| Compound | Space group | Method | Remark | Result |
|---|---|---|---|---|
| LaAgSeTe | R3m | PET-OMat-S+D3(BJ) (machine-learned potential) | - | volume of the unit cell (hexagonal axes, 12 atoms) 330.2 Å³; volume per atom 27.52 Å³ |
| NbNi$_{6}$IrPt$_{3}$ZnAl$_{8}$ | Imm2 | DFT-PBEsol | - | cell volume V (Z = 2) 513.6 Å³; volume per atom 12.84 Å³ |
| Li$_{2}$Al$_{2}$SiGe$_{3}$O$_{12}$ | P1 | rigid-ion Morse (force field) | - | unit cell volume 212.4 Å³; number of atoms in the cell 20 |
| RbPdH$_{3}$ | P6$_{3}$/mmc | MACE-MPA-0 (machine-learned potential) | - | conventional cell volume 162.1 Å³; number of atoms in the cell 10; volume per atom 16.21 Å³ |
| K$_{2}$BeGeCl$_{6}$ | R3 | DFT-r2SCAN | - | unit cell volume (hexagonal axes) 907.8 Å³; number of formula units Z 3 |
| W$_{3}$Ti$_{2}$ | I4/mmm | DFT-PBEsol | - | unit cell volume (10 atoms) 158.1 Å³ |
| Ti$_{3}$Mo | Cmcm | DFT-r2SCAN | - | unit cell volume (Z = 4) 263.4 Å³ |
| CaMnGe | P4/nmm | DFT-r2SCAN | - | volume of the conventional unit cell (Z = 2) 128.2 Å³; volume per atom 21.36 Å³ |
| CuNi | Pmma | DFT-HSE06 | doubtful: a missing or small moment may come from starting with too little spin, or none | unit-cell volume (Z = 2) 44.60 Å³ |
| L12 VCo$_{3}$ | - | SCAN | - | unit-cell volume 41.59 Å³; number of formula units Z 1 |
| ZnGa$_{4}$Al$_{5}$ | P2/m | DFT-PBEsol | - | cell volume V 163.9 Å³; number of atoms in the cell 10; volume per atom 16.39 Å³ |
| antifluorite Li2Te | Fm-3m | vdW-DF2 | - | volume of the conventional unit cell 291.2 Å³; number of formula units Z 4; volume per atom 24.27 Å³ |